First-principles data

SevenNet-0 (machine-learned potential) gives Hf2Zr2TaNbN6 (space group C2) a volume of the unit cell of 279.9 Å³ and a number of formula units Z of 2.